tetragonal Al₄CuRh₂ (space group #139) / DFT (r2SCAN) / unit-cell volume (14 atoms): 198.6 Å³
monoclinic PbSnPd₆In₄ (space group #12) / DFT (r2SCAN) / unit cell volume (Z = 2): 435.9 Å³
trigonal Al₂NbZr₃N₂ (space group #156) / DFT-PBEsol / unit-cell volume (8 atoms): 124.2 Å³ / volume per atom: 15.52 Å³
LaYTe2F2 (space group P2/m) / CAM-B3LYP+SOC / volume of the conventional unit cell: 324.4 Å³ / number of formula units Z: 2
tetragonal B₂CS (space group #122) / r2SCAN+rVV10 / cell volume (16 atoms): 140.7 Å³
hexagonal GaIn₂AlO₆ (space group #187) / PET-OMat-S (machine-learned potential) / volume of the unit cell: 116.3 Å³ / number of formula units Z: 1
monoclinic neodymium tritelluride (NdTe₃) (space group #11) / r2SCAN+D4 / volume of the conventional unit cell: 279.2 Å³ / number of atoms in the cell: 8
CrVO4-type GaPO4 (space group Cmcm) / SOGGA11 / unit-cell volume: 265.3 Å³ / number of formula units Z: 4
ZnZrO3 (space group R-3) / SevenNet-0 (machine-learned potential) / conventional cell volume (hexagonal axes, 30 atoms): 364.0 Å³
orthorhombic indium(I) chloride (InCl) (space group #63) / r2SCAN+rVV10 / unit cell volume: 225.0 Å³ / number of atoms in the cell: 8
tetragonal NbNO (space group #109) / DFT-PBEsol / volume of the unit cell (12 atoms): 155.0 Å³
orthorhombic NbCu₂O₃ (space group #29) / DFT (r2SCAN) / unit cell volume: 831.6 Å³ / number of formula units Z: 12 / volume per atom: 11.55 Å³
orthorhombic MoZrHf₂C₄ (space group #47) / DFT-PBEsol / volume of the unit cell: 93.82 Å³ / number of atoms in the cell: 8
T′-phase neodymium cuprate / r2SCAN+rVV10 / volume of the unit cell: 189.3 Å³ / number of formula units Z: 2
ZrIrPdAl (space group F-43m) / DFT-PBEsol / unit cell volume (Z = 4): 255.0 Å³
TiMo3C2P2 (space group P3m1) / DFT-PBEsol / volume of the unit cell (Z = 1): 98.22 Å³